Calculated properties

| crystal | symmetry | theory | result |
|---|---|---|---|
| MnFeSe4 | P2/m | r²SCAN+rVV10 | μ_0M 0.30 T; spin polarization at the Fermi level 68 % |
| Eu2ZnO2BrCl | I4mm | r2SCAN meta-GGA | μ_0M 1.25 T |
| CsPuSF2 | Cmcm | r2SCAN meta-GGA | μ_0M 0.47 T; spin polarization at the Fermi level 100 % |
| C3H4EuN4O3 | P21/c | r²SCAN+rVV10 | μ_0M 0.48 T |
| CoZn4 | I4/m | r2SCAN meta-GGA | μ_0M 0.18 T; spin polarization at the Fermi level 63 % |
| Tl2Mn3S6 | C2/m | r2SCAN meta-GGA | μ_0M 0.53 T; spin polarization at the Fermi level 100 % |
| CrVO4 | C2/m | r²SCAN+U | μ_0M 0.51 T |
| Y2Fe5C4 | Fmmm | r2SCAN meta-GGA | μ_0M 0.26 T; spin polarization at the Fermi level -33 % |
| Cr4PuSe8 | R-3m | r2SCAN meta-GGA | μ_0M 0.62 T; spin polarization at the Fermi level 100 % |
| Sr3Mn2RuO9 | P-3m1 | r²SCAN+U | μ_0M 0.27 T; spin polarization at the Fermi level 100 % |
| La2MnNi9 | Cmmm | r2SCAN meta-GGA | μ_0M 0.44 T; spin polarization at the Fermi level -51 % |
| CrNi5 | P-62m | r2SCAN meta-GGA | μ_0M 0.99 T; spin polarization at the Fermi level -55 % |